Computed values

Calculations on trigonal InMg<sub>2</sub>Sr<sub>3</sub> (P-3m1) with r2SCAN yield a bulk modulus B<sub>0</sub> of 24 GPa.